DFT results

| Compound | Symmetry | System | Functional | Result |
|---|---|---|---|---|
| Hf₂N | I4₁/amd, #141 | - | r²SCAN | compression modulus 191 GPa |
| LiHF2 | R-3m | - | r²SCAN | mean Bader atomic volume of lithium 2.9 Å^3; mean Bader atomic volume of hydrogen 0.9 Å^3; mean Bader atomic volume of fluorine 14.7 Å^3 |
| RbAuTlSb | Amm2, #38 | - | r2SCAN+rVV10 | E_form -0.28 eV atom⁻¹ |
| ZnBeO₂ | I-42d, #122 | n-type conduction | r2SCAN + SOC | maximum PF/τ at room temperature 2.6 ×10¹⁰ W/(m K² s); maximum PF/τ at 600 K 7.1 ×10¹⁰ W/(m K² s); maximum PF/τ at 900 K 13 ×10¹⁰ W/(m K² s) |